Crystal; Symmetry; System; Method; Remark; Result; experimental value
La2O2Se; P-3m1; ε_[0001] = +2.25%, uniaxial; GGA-PBEsol; -; "hole effective mass mh* harmonically averaged over directions 0.879 m_0; strain energy 3.905 meV per atom; uniaxial stress (tension positive) 2.856 GPa"; -
Cu3FeS4; P3m1; -; GGA-PBE; -; "ρ 4.49 g/cm3; energy relative to competing phases 73 meV per atom; crystal binding energy relative to isolated atoms 3.70 eV per atom; electronic DOS g(EF) 0.36 per eV per atom"; Cu3FeS4 (idaite): density = 4.2 g/cm³ (specific gravity)
Ag2SnBr2F4; I4/mmm; -; r2SCAN+rVV10; -; "ρ 5.58 g/cm3; energy relative to competing phases 68 meV per atom; crystal binding energy relative to isolated atoms 3.42 eV per atom"; -
Na3LuF6; P-1; -; r²SCAN; -; volume 12 A^3/atom; -
B2NP; Amm2; -3% uniaxial strain along [100]; PBE+D3(BJ); -; bulk modulus 168 GPa; -
Tl3O2; P-3m1; -; r2SCAN+rVV10; the magnetic order is undecided; "largest atomic magnetic moment 0.10 μB; magnetization 0.03 T; absolute DOS spin polarization at EF 7 %; FM stabilisation energy against the most favourable competing order 1 meV per magnetic atom"; -
Sr2(O2)(OH)2; C2/m; -; HSE; -; calculated minimum direct band gap 5.42 eV; -
La4Mn2P2O5; P-4m2; -; r²SCAN; -; magnetic moment 0.0 μ_B/atom; -
CaYAl2Si2; P-6m2; -; r²SCAN; -; "ρ 3.13 g/cm3; energy relative to competing phases 24 meV per atom; crystal binding energy relative to isolated atoms 4.32 eV per atom; electronic DOS g(EF) 0.34 per eV per atom"; -
Ag2Mg3S4; I222; -; GGA-PBE; -; calculated energy gap 2.1 eV; -
PdSb6; R-3; spin-unpolarized; r²SCAN; -; "ρ 7.47 g/cm3; crystal binding energy relative to isolated atoms 2.82 eV per atom; electronic DOS g(EF) 0.47 per eV per atom"; -
delta-WC; -; ε_biax = +3% in the (0001) plane; r²SCAN; -; "ab-plane ρ × λ 23.24 10⁻¹⁶ Ω m²; product of resistivity and electron mean free path along the c direction 40.15 10⁻¹⁶ Ω m²; strain energy 49.88 meV per atom; direction-averaged in-plane stress σip (positive for tension) 23.91 GPa"; -
BiVP2Br2; Pm; atomically thin sheet, 1L; PBE+D3(BJ); -; cleavage energy Ecl 0.4 J/m2; -
Mn2F5; C2/m; -; r2SCAN+U; -; volume 13 A^3/atom; -
NaMnTiI7; Cmc2_1; -; GGA-PBE; -; volume 61 A^3/atom; -
Ga3AlN3P; P3m1; strained +2.25% in shear between [0001] and [1-100]; GGA-PBEsol; -; "N(E) within ~0.2 eV of EF 0.061 states/eV per atom; strain energy 1.259 meV per atom; τ_shear 1.361 GPa"; -
SrCu2B2O6; I4/mcm; -; GGA-PBE; not the ground state; formation energy from the elements -1.9 eV per atom; -
cubic K2AgSbCl6; -; -; r2SCAN+rVV10; -; magnetic moment 0.0 μ_B/atom; -
3R-MoSe2; R3m; sheet, 1 layer; PET-MAD-S 1.6+D3(BJ) (machine-learned potential); -; cleavage energy Ecl 0.4 J/m2; -
BaMo6S8; R-3; -; GGA-PBEsol; -; magnetic moment 0.0 μ_B/atom; -
CuRh; P-3m1; -; PET-MAD-S 1.6 (machine-learned potential); without LO-TO splitting; highest-frequency Γ mode without LO–TO splitting 243 cm^-1; -
rutile SnO2; -; -; GGA-PBE; -; "ρ 6.63 g/cm3; energy relative to competing phases -450 meV per atom; crystal binding energy relative to isolated atoms 4.75 eV per atom"; density = 7.02 g/cm³ (cassiterite, mean value for mineral), cohesive energy = 4.7372 eV per atom (tetragonal, 0 K)
CsVI3; P6_3/mmc; -; r2SCAN+U; -; "ρ 4.62 g/cm3; energy relative to competing phases -30 meV per atom"; -
rock salt MgSe; Fm-3m; -; LDA; -; calculated minimum direct energy gap 2.617 eV; MgSe (zinc blende, F-43m): band gap = 4.05 eV (300 K)